{"formula": "K4MoO12U3", "sg": "I4/mmm", "xc": "r2SCAN+U", "isochoric heat capacity (50 K) [J/(mol K)]": 96, "isochoric heat capacity (100 K) [J/(mol K)]": 236, "isochoric heat capacity (200 K) [J/(mol K)]": 372, "isochoric heat capacity (298 K) [J/(mol K)]": 426, "isochoric heat capacity (600 K) [J/(mol K)]": 476, "isochoric heat capacity (1000 K) [J/(mol K)]": 490}
{"formula": "Ru4FeGa5", "sg": "P4/mmm", "xc": "PBEsol+DMFT", "electronic heat capacity coefficient γ [mJ/(mol K²)]": 40.65}
{"formula": "1T-HfSe2", "sg": "P-3m1", "xc": "r2SCAN+rVV10", "density at 300 K [g/cm³]": 7.29, "static bulk modulus [GPa]": 28, "bulk modulus at 0 K [GPa]": 28, "bulk modulus at 300 K [GPa]": 25, "heat capacity at constant pressure at 300 K [J/(mol K)]": 72.3, "specific heat at 300 K [J/(g K)]": 0.215, "experimental value": "density 7.46 g/cm³"}
{"formula": "La2MgNbO6", "sg": "P21/c", "xc": "r2SCAN meta-GGA", "isochoric heat capacity (50 K) [J/(mol K)]": 33, "isochoric heat capacity (100 K) [J/(mol K)]": 88, "isochoric heat capacity (200 K) [J/(mol K)]": 166, "isochoric heat capacity (298 K) [J/(mol K)]": 202, "isochoric heat capacity (600 K) [J/(mol K)]": 236, "isochoric heat capacity (1000 K) [J/(mol K)]": 244}
{"formula": "SrMg2Zn", "sg": "Cmcm", "xc": "r2SCAN meta-GGA", "energy above hull [meV/atom]": 0.0, "cohesive energy [eV/atom]": 1.83, "states at Fermi level [per eV per atom]": 0.54, "unenhanced Sommerfeld coefficient [mJ/(mol K²)]": 5.04, "density [g/cm³]": 3.13}
{"formula": "η′-Cu6Sn5", "xc": "r2SCAN meta-GGA", "energy above hull [meV/atom]": 19, "cohesive energy [eV/atom]": 3.59, "states at Fermi level [per eV per atom]": 0.30, "unenhanced Sommerfeld coefficient [mJ/(mol K²)]": 7.9, "density [g/cm³]": 8.33, "formation energy with spin-orbit coupling [eV/atom]": 0.022, "experimental value": "formation enthalpy -77.4 kJ/mol (η', 298 K); Cu6Sn5 (phase not stated): density 8.28 g/cm³ (298 K)"}
{"formula": "NiSb2 co-doped with Pt (1 of 8 Ni sites) and Bi (5 of 16 Sb sites)", "xc": "r2SCAN meta-GGA", "remark": "it fails the test of stability", "volume change on forming from the elements [%]": -13.6, "heat of formation [eV/atom]": -0.164, "energy above competing phases [eV/atom]": 0.057}
{"formula": "Cu2HgGeSeS3", "sg": "Cm", "xc": "r2SCAN, harmonic, at constant volume", "harmonic heat capacity at 298 K by r2SCAN [J/(mol K)]": 184.8}
{"formula": "AuCu2Y4Zn", "sg": "R-3m", "xc": "r2SCAN meta-GGA", "energy above hull [meV/atom]": 22, "cohesive energy [eV/atom]": 4.08, "states at Fermi level [per eV per atom]": 0.58, "unenhanced Sommerfeld coefficient [mJ/(mol K²)]": 11.04, "density [g/cm³]": 7.08, "formation energy with spin-orbit coupling [eV/atom]": -0.448}
{"formula": "As16Ba15CrGdSr7", "sg": "P1", "xc": "a learned potential, harmonic, on a structure that the potential relaxed and DFT didn't", "ratio of the lowest phonon gap's upper edge to its lower (1 if there is no gap) by a learned potential": 1, "zero-point energy by a learned potential [meV per atom]": 19.1, "vibrational entropy at 298 K by a learned potential [J/(mol K)]": 1852}
{"formula": "CTaTi2", "sg": "P63/mmc", "xc": "PBEsol+DMFT", "electronic heat capacity coefficient γ [mJ/(mol K²)]": 9.928}
{"formula": "CoFe14Ru", "sg": "Cmmm", "xc": "r2SCAN meta-GGA", "energy above hull [meV/atom]": 13, "cohesive energy [eV/atom]": 4.79, "states at Fermi level [per eV per atom]": 0.65, "unenhanced Sommerfeld coefficient [mJ/(mol K²)]": 24.6, "density [g/cm³]": 8.21}